First-principles data

Calculations on AgScS2 (space group P-4m2) with r2SCAN yield a hole effective mass (harmonic mean over directions) of 1.069 m₀. Calculations on ordered BeCd$_{0.5}$Hg$_{0.5}$Te$_{2}$ (space group No. 82) with TASK yield a hole effective mass (harmonic mean over directions) of 0.370 m₀. Calculations on CsKPdH$_{2}$ (space group No. 107) with PBEsol yield a hole effective mass (harmonic mean over directions) of 1.794 m₀, a G$_{Hill}$ of 5.93 GPa, a VRH-averaged elastic modulus E of 15.70 GPa, an elastic modulus C$_{11}$ of 28.39 GPa and an elastic modulus C$_{12}$ of 13.65 GPa. With AM05, we obtain for ordered CsK$_{0.5}$Rb$_{0.5}$AgP (space group No. 6) a hole effective mass (harmonic mean over directions) of 1.673 m₀.